LDA predicts that NaNCO [R3m, no. 160] has an effective mass of electrons of 0.63 m₀.
r2SCAN predicts that Ca2InRhO6 [P21/c] has an effective mass of electrons of 5.00 m₀.
r2SCAN gives PbSrK2Ge2O7 [P3, no. 143] an effective mass of electrons of 3.31 m₀.
PBEsol predicts that KLi2BiS4 [I-42m] has an effective mass of electrons of 0.55 m₀.
r²SCAN+rVV10 predicts that Rb2CuBrCl3 [Aea2] has an effective mass of electrons of 4.10 m₀.
r2SCAN predicts that YCaLiS3 [C2/m, no. 12] has an effective mass of electrons of 0.44 m₀.
GLLB-SC predicts that BrF5 [Cmc21, no. 36] (remark: doubtful) has an effective mass of electrons of 5.21 m₀.
PBEsol predicts that ZnLiNaTe2 [P3m1, no. 156] (+1.5% biaxial strain in the (0001) plane) has an effective mass of electrons of 0.11 m₀.
PBEsol gives ordered Cd0.6Zn0.4Te [Cm, no. 8] an effective mass of electrons of 0.06 m₀.
PBEsol gives Mg2HfTiO6 [R3] (remark: doubtful) an effective mass of electrons of 4.29 m₀.
r²SCAN+U predicts that VLiSi2O6 pyroxene has an effective mass of electrons of 46.00 m₀.
r²SCAN+rVV10 predicts that HfPm3Na3S8 [R-3m, no. 166] has an effective mass of electrons of 0.59 m₀.
r²SCAN+rVV10 predicts that C17H15BrOS [P21, no. 4] has an effective mass of electrons of 12.00 m₀.
r2SCAN predicts that CrCaNaH6 [F-43m, no. 216] has an effective mass of electrons of 1.90 m₀.
r²SCAN+D3(BJ) predicts that ordered Sr0.5Ca0.5Bi2O4 [Cm, no. 8] has an effective mass of electrons of 0.46 m₀.
MGGAC predicts that PbAg2GeS2Se2 [C2, no. 5] (remark: doubtful) has an effective mass of electrons of 0.48 m₀.